Task: estimate the BSE on r2SCAN result for silver tetrachloroaurate (AgAuCl₄) (space group C2/c, monoclinic).
Answer: linear dichroism of the Cl K edge 0.55 Mb and depth of the Cl K edge's first peak under the conduction band by the Bethe-Salpeter equation 1.8 eV